{"formula": "BaPtCuGa5", "sg": "Imm2", "xc": "r2SCAN", "ε2 at 3 eV excluding the intraband (Drude) term": 11, "ε2 at 5 eV excluding the intraband (Drude) term": 6.5}
{"formula": "SrHgF4", "sg": "P4/nmm", "case": "2 + 2 superlattice", "xc": "r2SCAN", "conduction-band effective mass [m_0]": 0.58}
{"formula": "Pd8SbAs2", "sg": "C2/m", "xc": "r2SCAN", "real part of the dielectric constant at a wavelength of 633 nm": -2.5, "imaginary relative permittivity (2nk) at 633 nm": 17}
{"formula": "zinc-blende indium phosphide", "case": "Zn_In-Zn_In pair", "xc": "HSE06", "E_bind for Fermi level in the middle of the gap (energy cost of separating the pair) [eV]": -0.31, "E_bind for Fermi level at the conduction band minimum (energy cost of separating the pair) [eV]": -0.31}
{"formula": "KSr2SbBr8", "sg": "P2/m", "xc": "r2SCAN+rVV10 shifted to the HSE06 gap", "static refractive index n(0)": 1.93, "electronic dielectric constant": 3.72, "refractive index at 589 nm": 2.02, "long-wavelength birefringence": 0.016, "double refraction for 589 nm light": 0.011, "V-number": 13}
{"formula": "Ta2NbCo2Cu", "sg": "I4/mmm", "xc": "HSE12s", "theoretical band gap Eg [eV]": 0.00}
{"formula": "NaCo2F5", "sg": "Cmcm", "xc": "r2SCAN+U shifted to the HSE06 gap", "static refractive index n(0)": 1.47, "electronic dielectric constant": 2.17, "refractive index at 589 nm": 1.48, "long-wavelength birefringence": 0.010, "double refraction for 589 nm light": 0.010, "V-number": 61}
{"formula": "double perovskite La2MgPtO6", "case": "Mg_Pt", "xc": "r2SCAN with HSE06 band edges", "remark": "further charges may be stable", "transition level ε(-2/-1) measured from the VBM [eV]": 0.61, "transition level ε(-2/-1) measured down from the CBM [eV]": 3.29}